First-principles data

Formula  Space group  Functional  Unit cell volume [Å³]  Number of atoms in the cell
Au₂P  Fd3̄m, #227  PBE  462.1  24